When NaLaFe2O6 (R32) is calculated with DFT-r2SCAN, the largest local moment is 3.09 Bohr magnetons, the magnetization is 0.82 T, the magnitude of the spin polarisation P at the Fermi energy is 2 % and the FM stabilisation energy against the most favourable competing order is 4.6 meV per magnetic atom.
We ran r2SCAN+U on MnPdO$_4$ (P2/m) and found that its largest local moment is 2.57 Bohr magnetons, its magnetization is 0.00 T and its FM stabilisation energy against the most favourable competing order is -5 meV per magnetic atom.
We ran DFT-r2SCAN on Mn8Si (P1) and found that its largest local moment is 3.42 Bohr magnetons, its magnetization is 0.00 T and its magnitude of the spin polarisation P at the Fermi energy is 0.00 %.
When Sr$_3$BiO$_5$ (P4/mmm) is calculated with DFT-r2SCAN (remark: the magnetic order is undecided), the largest local moment is 0.48 Bohr magnetons, the magnetization is 0.00 T and the FM stabilisation energy against the most favourable competing order is -1 meV per magnetic atom.
When AlIr$_2$O$_6$ (Pbcn) is calculated with DFT-r2SCAN, the largest local moment is 0.33 Bohr magnetons, the magnetization is 0.11 T, the magnitude of the spin polarisation P at the Fermi energy is 19 % and the FM stabilisation energy against the most favourable competing order is 5 meV per magnetic atom.
When Mn$_9$As$_3$Te$_4$ (I-4m2) is calculated with DFT-r2SCAN (remark: the magnetic order is undecided), the largest local moment is 4.28 Bohr magnetons, the magnetization is 0.15 T, the magnitude of the spin polarisation P at the Fermi energy is 3 % and the FM stabilisation energy against the most favourable competing order is -347 meV per magnetic atom.
When ScTiO$_3$ (R-3) is calculated with r2SCAN+U, the largest local moment is 0.67 Bohr magnetons, the magnetization is 0.00 T and the FM stabilisation energy against the most favourable competing order is -1 meV per magnetic atom.
We ran DFT-r2SCAN on BaSc$_2$O (Pm) (remark: the magnetic order is undecided) and found that its largest local moment is 0.20 Bohr magnetons, its magnetization is 0.00 T, its magnitude of the spin polarisation P at the Fermi energy is 0.00 % and its FM stabilisation energy against the most favourable competing order is -1 meV per magnetic atom.
When Sr$_2$Hg (Pnma) is calculated with DFT-r2SCAN (remark: the magnetic order is undecided), the largest local moment is 0.06 Bohr magnetons, the magnetization is 0.03 T and the magnitude of the spin polarisation P at the Fermi energy is 14 %.
When Hf$_3$VRu$_8$Ge$_4$ (Pm-3m) is calculated with DFT-PBEsol, the largest local moment is 0.93 Bohr magnetons, the magnetization is 0.05 T, the magnitude of the spin polarisation P at the Fermi energy is 78 % and the FM stabilisation energy against the most favourable competing order is 15 meV per magnetic atom.
When Co9 Mn1 V1 W1 (#160) is calculated with DFT-r2SCAN, the largest local moment is 3.47 Bohr magnetons, the magnetization is 1.11 T and the magnitude of the spin polarisation P at the Fermi energy is 53 %.
We ran r2SCAN+rVV10 on Mn$_2$Al$_3$ (I4/mmm) and found that its largest local moment is 3.05 Bohr magnetons, its magnetization is 0.00 T, its magnitude of the spin polarisation P at the Fermi energy is 0.00 % and its FM stabilisation energy against the most favourable competing order is -26 meV per magnetic atom.